C10H8N2O2S2Sn (P-1) / r2SCAN+rVV10 / volume 11.9 Å³/atom
C14H6Br2O2 (P-1), under 4 GPa / r2SCAN+D3(BJ) (remark: doubtful) / average electron effective mass 2.15 m₀
lithium tetrahydroborate (LiBH4) (Pnma), electrons / r2SCAN+SOC / S (600 K, doping 1e+18 cm⁻³) -784 uV/K / S (600 K, doping 1e+19 cm⁻³) -586 uV/K / S (600 K, doping 1e+20 cm⁻³) -389 uV/K / S (600 K, doping 1e+21 cm⁻³) -202 uV/K
FeNiIr (Imm2) / DFT-r2SCAN / volume 12.4 Å³/atom
YCo6P4 (P-6m2) / DFT-r2SCAN / average Bader charge of Y 1.71 e / average Bader charge of Co 0.15 e / average Bader charge of P -0.65 e
La2RuAgGa (P2_1/m) / DFT-r2SCAN / La 5d partial density of states at the Fermi level per eV per La atom 0.63 / La 4f partial density of states at the Fermi level per eV per La atom 0.082 / Ru 4d partial density of states at the Fermi level per eV per Ru atom 0.43 / Ag 4d partial density of states at the Fermi level per eV per Ag atom 0.043 / Ga 4s partial density of states at the Fermi level per eV per Ga atom 0.044 / Ga 4p partial density of states at the Fermi level per eV per Ga atom 0.53
CeInGa2I6 (R3) / DFT-HSE06 / computed minimum direct band gap 2.87 eV
Ca4RhP (P4/mmm) / DFT-r2SCAN / R(450 nm) 28 % / R(550 nm) 37 % / R(633 nm) 38 % / R(650 nm) 37 %